Q: What does PBE+D3(BJ) give for In2PSb [P-4m2]?
A: The cell volume V is 121.4 Å³ and the number of formula units Z is 1.

Q: What does PBEsol give for full-Heusler ScNi2In?
A: The cell volume V is 236.4 Å³ and the number of atoms in the cell is 16.

Task: estimate the PET-OMAD-S (machine-learned potential) result for PtCu3 [Pm-3m].
Answer: cell volume V (Z = 1) 49.28 Å³

Task: estimate the r2SCAN result for PdGa5 [I4/mcm].
Answer: cell volume V 410.4 Å³, number of atoms in the cell 24 and volume per atom 17.10 Å³

Q: What does PBEsol give for Ti4TaAl5 [P4/mmm]?
A: The cell volume V (10 atoms) is 158.8 Å³ and the volume per atom is 15.88 Å³.

Task: estimate the r2SCAN result for Gd3Tl5 [Cmcm].
Answer: cell volume V 870.4 Å³ and number of atoms in the cell 32

Q: What does PBE give for Mo5SiB2 [I4/mcm]?
A: The cell volume V is 406.4 Å³, the number of atoms in the cell is 32 and the volume per atom is 12.70 Å³.

Task: estimate the SevenNet-l3i5 (machine-learned potential) result for Zr6NiIn2 [P-62m].
Answer: cell volume V 196.4 Å³, number of formula units Z 1 and volume per atom 21.82 Å³